Calculations on a neutral O vacancy in BaIrO3 (C2/c) (site 8f at 0.28 0.24 0.74, O-rich) with r2SCAN yield an unrelaxed defect formation energy of 3.46 eV and a net moment change of 0.0 Bohr magnetons.
With r2SCAN, we obtain for a neutral F vacancy in InOF (Fddd) (F-rich) an unrelaxed defect formation energy of 4.73 eV.
With r2SCAN, we obtain for a neutral missing iron atom in FeCo₃ (P4/mmm, no. 123) (Fe-rich) an unrelaxed defect formation energy of 2.61 eV and a net moment change of -3.6 Bohr magnetons.
Calculations on a neutral Si vacancy in NiPtSi2 (P21/m) (site 2e at 0.16 0.25 0.92, Si-rich) with r2SCAN yield an unrelaxed defect formation energy of 1.37 eV and a net moment change of 0.0 Bohr magnetons.
Calculations on a neutral missing calcium atom in Ba₂CaC₆O₆N₆ (R3̄, no. 148) (Ca-rich) with r2SCAN yield an unrelaxed defect formation energy of 11.57 eV and a net moment change of 2 Bohr magnetons.
With r2SCAN, we obtain for a neutral missing oxygen atom in Gd₂ZnO₄ (C2/m, no. 12) (site 4i at 0.3 0 0.93, O-rich) an unrelaxed defect formation energy of 5.35 eV and a net moment change of 0.0 Bohr magnetons.
Calculations on a neutral missing lanthanum atom in LaP₅ (P2₁/m, no. 11) (site 2e at 0.12 0.25 0.47, La-rich) with r2SCAN yield an unrelaxed defect formation energy of 6.33 eV.
With r2SCAN, we obtain for a neutral S vacancy in thiospinel Ni2CoS4 (Fd-3m) (S-rich) an unrelaxed defect formation energy of 2.33 eV and a net moment change of -0.4 Bohr magnetons.
Calculations on a neutral missing scandium atom in ScSb₃S₆ (P2₁/m, no. 11) (Sc-rich) with r2SCAN+rVV10 yield an unrelaxed defect formation energy of 7.93 eV.
Calculations on a neutral missing niobium atom in mu-Nb₇Ni₆ (site 6c at 0 0 0.35, Nb-rich) with r2SCAN yield an unrelaxed defect formation energy of 2.52 eV.
Calculations on a neutral missing gallium atom in Fe₆GaSi (P4/mmm, no. 123) (Ga-rich) with r2SCAN yield an unrelaxed defect formation energy of 3.06 eV.
Calculations on a neutral missing iridium atom in Y₅Ir₂O₁₂ (C2/m, no. 12) (Ir-rich) with r2SCAN yield an unrelaxed defect formation energy of 6.63 eV.
Calculations on the neutral vacancy in alpha-Ca (Ca-rich) with r2SCAN yield an unrelaxed defect formation energy of 1.31 eV.
With r2SCAN, we obtain for a neutral missing tungsten atom in TaW₇ (P4/mmm, no. 123) (site 4i at 0 0.5 0.25, W-rich) an unrelaxed defect formation energy of 4.17 eV and a net moment change of 0.0 Bohr magnetons.
Calculations on a neutral missing zinc atom in BaZnBi₂ (I4/mmm, no. 139) (Zn-rich) with r2SCAN+rVV10 yield an unrelaxed defect formation energy of 0.80 eV.
Calculations on a neutral missing gallium atom in SrPd₅Ga₂ (Immm, no. 71) (Ga-rich) with r2SCAN yield an unrelaxed defect formation energy of 2.49 eV and a net moment change of 0.0 Bohr magnetons.
With r2SCAN, we obtain for a neutral W vacancy in WPt9Al2 (P4/mmm) (W-rich) an unrelaxed defect formation energy of 0.01 eV and a net moment change of 0.0 Bohr magnetons.
With r2SCAN, we obtain for a neutral missing hafnium atom in Heusler Pd₂HfSn (Fm3̄m, no. 225) (Hf-rich) an unrelaxed defect formation energy of 2.01 eV and a net moment change of 0.0 Bohr magnetons.
With r2SCAN+rVV10, we obtain for a neutral missing phosphorus atom in Ba₃BPS₇ (Pnma, no. 62) (P-rich) an unrelaxed defect formation energy of 7.57 eV and a net moment change of 1 Bohr magnetons.
With r2SCAN, we obtain for a neutral missing oxygen atom in geikielite (MgTiO₃) (R3̄, no. 148) (O-rich) an unrelaxed defect formation energy of 6.57 eV and a net moment change of 0.0 Bohr magnetons.
With r2SCAN, we obtain for a neutral missing thulium atom in YCrB4-type TmAlB₄ (Tm-rich) an unrelaxed defect formation energy of 4.27 eV.
Calculations on a neutral missing selenium atom in HgCd₂Se₃ (Cc, no. 9) (site 4a at 0.37 0.42 0.12, Se-rich) with r2SCAN+rVV10 yield an unrelaxed defect formation energy of 2.51 eV and a net moment change of 0.0 Bohr magnetons.
Calculations on a neutral Ta vacancy in Mg3Ta2O8 (Cmce) (Ta-rich) with r2SCAN yield an unrelaxed defect formation energy of 18.40 eV and a net moment change of 1 Bohr magnetons.
With r2SCAN, we obtain for a neutral Na vacancy in NaMgH3 (Pnma) (Na-rich) an unrelaxed defect formation energy of 3.66 eV.